Computed values

Within r2SCAN, ternary skutterudite Rh<sub>2</sub>Ge<sub>3</sub>Se<sub>3</sub> is found to have an E<sub>hull</sub> of 0.0 meV/atom, a cohesion energy of 4.31 eV atom⁻¹ and a calculated density of 6.92 g/cc. Experimentally, RhGe1.5Se1.5 (alloy, skutterudite-type) has a density of 7.03 g/cm³ (298 K, X-ray diffraction). GaMo<sub>4</sub>Se<sub>4</sub>S<sub>4</sub> (F-43m) was studied in r2SCAN, where its E<sub>hull</sub> equals 0.0 meV/atom, its cohesion energy equals 4.48 eV atom⁻¹ and its calculated density equals 5.76 g/cc. Within r²SCAN+U, Na<sub>2</sub>MgMn<sub>2</sub>O<sub>6</sub> (C2/m) is found to have an E<sub>hull</sub> of 0.0 meV/atom and a calculated density of 3.86 g/cc. Within r²SCAN+U+rVV10, KMnBr<sub>4</sub> (P-1) is found to have an E<sub>hull</sub> of 67 meV/atom and a calculated density of 3.81 g/cc. trigonal ordered Rb₀.₅K₂.₅Bi (#156) was studied in r²SCAN+rVV10, where its E<sub>hull</sub> equals 11 meV/atom, its cohesion energy equals 1.82 eV atom⁻¹, its calculated density equals 3.22 g/cc and its formation enthalpy with spin-orbit coupling equals -0.496 eV atom⁻¹. Within r²SCAN+U, RbCoFeF<sub>6</sub> (P-1) is found to have an E<sub>hull</sub> of 12 meV/atom and a calculated density of 3.72 g/cc. Rb<sub>2</sub>CdCl<sub>2</sub>F<sub>2</sub> (I4/mmm) was studied in r²SCAN+rVV10, where its E<sub>hull</sub> equals 0.0 meV/atom, its cohesion energy equals 3.48 eV atom⁻¹ and its calculated density equals 4.03 g/cc. Within r²SCAN+rVV10, C2H8I3N (Pccn) is found to have an E<sub>hull</sub> of 56 meV/atom, a cohesion energy of 3.35 eV atom⁻¹, a calculated density of 3.21 g/cc and a formation enthalpy with spin-orbit coupling of -0.254 eV atom⁻¹. Within r²SCAN+rVV10, Ga2SnCl8 (C2/m) is found to have an E<sub>hull</sub> of 26 meV/atom, a cohesion energy of 3.15 eV atom⁻¹, a calculated density of 2.96 g/cc and a formation enthalpy with spin-orbit coupling of -1.323 eV atom⁻¹. Y2InNpO8 (Cmmm) was studied in r2SCAN, where its E<sub>hull</sub> equals 93 meV/atom, its cohesion energy equals 6.10 eV atom⁻¹, its calculated density equals 6.36 g/cc and its formation enthalpy with spin-orbit coupling equals -2.992 eV atom⁻¹. Within r²SCAN+U+rVV10, Pb<sub>2</sub>Cu<sub>3</sub>O<sub>2</sub>(NO<sub>3</sub>)<sub>2</sub>(SeO<sub>3</sub>)<sub>2</sub> (Cmc2<sub>1</sub>) is found to have an E<sub>hull</sub> of 19 meV/atom, a calculated density of 5.02 g/cc and a formation enthalpy with spin-orbit coupling of -0.829 eV atom⁻¹. PbMg(BO3)2 (R-3) was studied in r2SCAN, where its E<sub>hull</sub> equals 0.0 meV/atom, its cohesion energy equals 5.64 eV atom⁻¹, its calculated density equals 5.71 g/cc and its formation enthalpy with spin-orbit coupling equals -2.219 eV atom⁻¹. Within r2SCAN, Ca<sub>2</sub>NbN<sub>3</sub> (Cmce) is found to have an E<sub>hull</sub> of 108 meV/atom, a cohesion energy of 5.47 eV atom⁻¹ and a calculated density of 3.84 g/cc. Within r2SCAN, Ag2CdSiS4 (Pmn21) is found to have an E<sub>hull</sub> of 0.0 meV/atom, a cohesion energy of 3.49 eV atom⁻¹ and a calculated density of 4.52 g/cc. KAgMgCl<sub>6</sub> (C2) was studied in r²SCAN+rVV10, where its E<sub>hull</sub> equals 84 meV/atom, its cohesion energy equals 2.95 eV atom⁻¹ and its calculated density equals 2.61 g/cc. CoAsP (P2<sub>1</sub>) was studied in r2SCAN, where its E<sub>hull</sub> equals 30 meV/atom, its cohesion energy equals 4.04 eV atom⁻¹ and its calculated density equals 6.46 g/cc. Within r²SCAN+rVV10, C4H12GaNO (P21/c) is found to have an E<sub>hull</sub> of 226 meV/atom, a cohesion energy of 3.87 eV atom⁻¹ and a calculated density of 1.63 g/cc. Within r2SCAN, AuIrS<sub>2</sub> (P6<sub>3</sub>/mmc) is found to have an E<sub>hull</sub> of 0.0 meV/atom, a cohesion energy of 4.55 eV atom⁻¹, a calculated density of 9.79 g/cc and a formation enthalpy with spin-orbit coupling of -0.429 eV atom⁻¹. Na2AgPaSe4 (P2/m) was studied in r²SCAN+rVV10, where its E<sub>hull</sub> equals 37 meV/atom, its cohesion energy equals 4.11 eV atom⁻¹, its calculated density equals 5.96 g/cc and its formation enthalpy with spin-orbit coupling equals -1.233 eV atom⁻¹. Cs<sub>2</sub>TiSb<sub>2</sub> (Ibam) was studied in r²SCAN+rVV10, where its E<sub>hull</sub> equals 1 meV/atom, its cohesion energy equals 3.02 eV atom⁻¹, its calculated density equals 4.23 g/cc and its formation enthalpy with spin-orbit coupling equals -0.613 eV atom⁻¹. C4H3KN2O2S (P2/c) was studied in r²SCAN+rVV10, where its E<sub>hull</sub> equals 85 meV/atom, its cohesion energy equals 5.00 eV atom⁻¹ and its calculated density equals 2.00 g/cc. Ba<sub>2</sub>OS (Pnma) was studied in r²SCAN+rVV10, where its E<sub>hull</sub> equals 129 meV/atom, its cohesion energy equals 5.10 eV atom⁻¹ and its calculated density equals 4.51 g/cc. K<sub>2</sub>CdBiH (P2<sub>1</sub>/m) was studied in r²SCAN+rVV10, where its E<sub>hull</sub> equals 7 meV/atom, its cohesion energy equals 1.99 eV atom⁻¹, its calculated density equals 4.54 g/cc and its formation enthalpy with spin-orbit coupling equals -0.364 eV atom⁻¹. Rb4MgAs2 (R-3m) was studied in r²SCAN+rVV10, where its E<sub>hull</sub> equals 78 meV/atom, its cohesion energy equals 2.13 eV atom⁻¹ and its calculated density equals 2.87 g/cc. Cs<sub>5</sub>Au<sub>4</sub>Br (Immm) was studied in r2SCAN, where its E<sub>hull</sub> equals 53 meV/atom, its cohesion energy equals 2.49 eV atom⁻¹, its calculated density equals 5.27 g/cc and its formation enthalpy with spin-orbit coupling equals -0.594 eV atom⁻¹. YWN<sub>3</sub> (R3c) was studied in r2SCAN, where its E<sub>hull</sub> equals 46 meV/atom, its cohesion energy equals 6.47 eV atom⁻¹, its calculated density equals 8.55 g/cc and its formation enthalpy with spin-orbit coupling equals -1.166 eV atom⁻¹. PbPu<sub>2</sub>O<sub>6</sub> (C2/m) was studied in r2SCAN, where its E<sub>hull</sub> equals 117 meV/atom, its cohesion energy equals 5.52 eV atom⁻¹, its calculated density equals 8.35 g/cc and its formation enthalpy with spin-orbit coupling equals -2.616 eV atom⁻¹. rhombohedral K₂NaYI₆ (R3) was studied in r²SCAN+rVV10, where its E<sub>hull</sub> equals 26 meV/atom, its cohesion energy equals 3.21 eV atom⁻¹, its calculated density equals 3.75 g/cc and its formation enthalpy with spin-orbit coupling equals -1.588 eV atom⁻¹. Within r²SCAN+U, K<sub>2</sub>Cu<sub>2</sub>OsO<sub>6</sub> (R-3m) is found to have an E<sub>hull</sub> of 93 meV/atom, a calculated density of 5.31 g/cc and a formation enthalpy with spin-orbit coupling of -1.257 eV atom⁻¹. BaCaTiF<sub>7</sub> (P2<sub>1</sub>/c) was studied in r²SCAN+U, where its E<sub>hull</sub> equals 25 meV/atom and its calculated density equals 4.10 g/cc. CaPaWO<sub>6</sub> (P-31c) was studied in r2SCAN, where its E<sub>hull</sub> equals 183 meV/atom, its cohesion energy equals 6.79 eV atom⁻¹, its calculated density equals 7.15 g/cc and its formation enthalpy with spin-orbit coupling equals -3.073 eV atom⁻¹. alpha-NiMoO<sub>4</sub> was studied in r²SCAN+U, where its E<sub>hull</sub> equals 0.0 meV/atom and its calculated density equals 4.92 g/cc.